Calculated properties

Formula  Space group  Method  Unit cell volume [Å³]  Number of formula units Z
NiAs-type BeTe  P63/mmc  DFT-PBEsol  74.81  2